Al2CNV4 (P-3m1, No. 164) by r2SCAN meta-GGA → conventional cell volume 93.28 Å³, number of atoms in the cell 8
F8SiSr2 (C2/m, No. 12) by r2SCANh → cell volume V 308.9 Å³, number of atoms in the cell 22
Cd2S4SeZn3 (R3m, No. 160) by PET-OMAD-S (machine-learned potential) → volume of the unit cell (hexagonal axes, 30 atoms) 659.4 Å³, volume per atom 21.98 Å³
MgAg intermetallic (R-3m, No. 166) by DFT-LDA → unit cell volume (hexagonal axes, 6 atoms) 104.3 Å³
VAu4 (C2/m) by DFT (PBEsol) → volume of the conventional unit cell (Z = 2) 163.7 Å³, volume per atom 16.37 Å³
Sc4Fe3Ga16 intermetallic (P4/mmm, No. 123) by r2SCAN meta-GGA → unit cell volume 374.7 Å³, number of formula units Z 1, volume per atom 16.29 Å³
Ti2IrSi2 (titanium iridium silicide) (Immm, No. 71) by HSE06 hybrid DFT → unit cell volume 145.9 Å³, number of formula units Z 2
NbV2MoO6 (niobium vanadium molybdenum oxide) (R3, No. 146) by DFT (PBEsol) (remark: doubtful) → cell volume V (hexagonal axes) 308.9 Å³, number of atoms in the cell 30, volume per atom 10.30 Å³
BiOS2Y (P4/nmm, No. 129) by vdW-DF3-opt2 → volume of the conventional unit cell 213.0 Å³, number of formula units Z 2
C2GePb3 (P3m1, No. 156) by MACE-MPA-0 (machine-learned potential) → conventional cell volume (Z = 1) 135.4 Å³, volume per atom 22.57 Å³
Ba2Cl4O4 (Pmn21, No. 31) by r2SCAN meta-GGA → cell volume 443.0 Å³, number of formula units Z 2
Na8O8SiTi (P1, No. 1) by SevenNet-0 (machine-learned potential) → unit cell volume 250.0 Å³, number of atoms in the cell 18
CdO5Si2 (Pbam, No. 55) by r2SCAN meta-GGA → volume of the unit cell 304.0 Å³, number of formula units Z 4, volume per atom 9.500 Å³
Ba8Bi3Sb2 (Cmmm) by r2SCAN+rVV10 → unit cell volume (26 atoms) 1192 Å³
CaCu5-type Cu5Y by r2SCAN meta-GGA → cell volume (6 atoms) 87.27 Å³
Pd5Ge (palladium germanide) (C2/m, No. 12) by HISS → unit cell volume 178.4 Å³, number of atoms in the cell 12